First-principles data

In3Tm2 (P4/m) | DFT-r2SCAN | unit cell volume: 249.2 Å³ | number of formula units Z: 2